compound & symmetry & system & theory & remark & result \\
\hline
triclinic RbCdBiBr5Cl & P1, no. 1 & - & r2SCAN & doubtful & electron effective mass m* 1.09 mₑ \\
trigonal Er2O2S & P-3m1, no. 164 & at 600 K & r2SCAN & - & a-axis κ_ph within one 100 nm crystallite 6.0 W/(m K); b-axis κ_ph within one 100 nm crystallite 6.0 W/(m K); c-axis κ_ph within one 100 nm crystallite 3.0 W/(m K) \\
Mg2HgCdSe4 & I-42m & at 300 K & r2SCAN+rVV10 & - & third-order force as a percentage of the second-order force for classical thermal displacements 24; four-phonon share of heat-carrying phonon scattering in per cent 28; tunnelling contribution as a percentage of thermal conductivity 6 \\
tetragonal CdGa2SnAs4 & I-42m, no. 121 & - & PET-MAD-S 1.6 (machine-learned potential) & - & ΔH_f -0.30 eV/atom \\
cubic Ra2ScNpO6 & Fm-3m, no. 225 & - & r2SCAN+U & - & formation energy relative to the convex hull 0.0 meV atom⁻¹; crystallographic density D_x 8.74 g/cm^3 \\
Föppl-structure Li2O2 & - & - & r2SCAN & - & static relative permittivity 8.6 \\
trigonal Li3NpAs2 & P-3m1, no. 164 & - & r2SCAN & - & saturation magnetic polarisation J_s 0.43 T; spin polarization of the density of states at the Fermi level 100 % \\
hexagonal Ba3(BO3)(PO4) & P6_3mc, no. 186 & hole carriers & HSE06 with spin–orbit coupling & - & S at carrier concentration 1e+18 cm⁻³ and T = 300 K 628 uV/K; S at carrier concentration 1e+19 cm⁻³ and T = 300 K 430 uV/K; S at carrier concentration 1e+20 cm⁻³ and T = 300 K 232 uV/K; S at carrier concentration 1e+21 cm⁻³ and T = 300 K 56 uV/K \\